Al<sub>2</sub>Ni<sub>2</sub>Se<sub>5</sub> (P-3m1) / HSE / calculated minimum direct band gap 2.16 eV
Ti2Cr2C3 (R-3m) / r²SCAN / G 85 GPa / elastic modulus (E) 217 GPa
CsVS<sub>2</sub>O<sub>8</sub> (P-3) / r2SCAN+U / one-dimensional r.m.s. amplitude of vibration of cesium atoms at 0 K 0.049 angstrom / one-dimensional r.m.s. amplitude of vibration of vanadium atoms at 0 K 0.041 angstrom / one-dimensional r.m.s. amplitude of vibration of sulfur atoms at 0 K 0.043 angstrom / one-dimensional r.m.s. amplitude of vibration of oxygen atoms at 0 K 0.063 angstrom
AlTe (P-6m2) / HSE / calculated E<sub>gap</sub> 1.50 eV
Hf<sub>2</sub>SiAs<sub>3</sub> (P-4m2) / r²SCAN / volume-normalized absorption cross section of a small nanosphere in water (400–700 nm) 10 μm²/μm³ / volume-normalized absorption cross section of a small nanosphere in water (700–1350 nm) 5.6 μm²/μm³
C13H15NO5S (P-1) / r2SCAN+rVV10 shifted to the HSE06 gap / n(589 nm) at 18° from c 1.57 / n (λ = 589 nm, E at 27° to b) 1.81 / refractive index at 589 nm for light polarized at 30° to a 2.02
Ga<sub>5</sub>Zn<sub>2</sub>La<sub>5</sub> (C2/m) / r²SCAN / reflectivity at 450 nm 53 % / reflectivity at 550 nm 54 % / reflectivity at 633 nm 54 % / reflectivity at 650 nm 53 %
RuCaAs (P-6m2) / SevenNet-l3i5 (machine-learned potential) / incompressibility 68 GPa
Pd<sub>2</sub>Si/BeTe (110) Schottky contact / r2SCAN with HSE06 band edges (remark: this method failed a lab check: a barrier's change between two contacts on one III–V crystal; this method failed a lab check: a barrier's change between two nitrides or other such compounds on Si or Ge) / Φ<sub>Bn</sub> 1.77 eV / Φ<sub>Bp</sub> 0.641 eV
In<sub>2</sub>YKCl<sub>6</sub> (R3), +3% shear deformation between [1-100] and [0001] / HSE / average nearest-neighbour interatomic distance 2.787 angstrom / minimum first-shell distance around Cl 2.623 angstrom / maximum first-shell bond length around chlorine 2.672 angstrom
amorphous Zr36Hf35Ta29 oxide / r²SCAN (remark: a learned potential made the glass) / zero-frequency dielectric constant 21.684
C<sub>13</sub>H<sub>17</sub>N<sub>3</sub>O<sub>4</sub> (P-1) / r2SCAN+rVV10 / energy above hull (E<sub>hull</sub>) 185 meV per atom / cohesive energy of the solid 4.76 eV/atom / ρ 1.43 g/cm^3
IrTaHf<sub>2</sub> (P4/mmm) / r²SCAN / Hf quadrupolar asymmetry parameter η<sub>Q</sub> 0.00 / tantalum electric field gradient (V<sub>zz</sub>) 25.3 ×10²¹ V/m² / Ta quadrupolar asymmetry parameter η<sub>Q</sub> 0.00
Fm-3m Al(100) on P4132 Nb3Al2C(100) / r2SCAN+rVV10 / W<sub>sep</sub> 3.28 J/m^2 / closest atomic contact across the interface 1.96 angstrom / work function of Al minus that of Nb<sub>3</sub>Al<sub>2</sub>C 0.254 eV
Sn<sub>2</sub>MnCuTe<sub>5</sub> (Cmc2<sub>1</sub>) / r2SCAN+rVV10 / electron occupation of the 3d subshell per copper atom 9.7 / occupied Cu 3d band center relative to the Fermi level -2.75 eV / electron occupation of the 3d subshell per manganese atom 5.5 / occupied Mn 3d band center relative to the Fermi level -3.33 eV / electron occupation of the 5s subshell per tin atom 1.8 / occupied Sn 5s band center relative to the Fermi level -6.25 eV
RuGdO<sub>3</sub> perovskite / r²SCAN / electron occupation of the 2p subshell per oxygen atom 4.9 / occupied O 2p band center relative to the valence band maximum -4.76 eV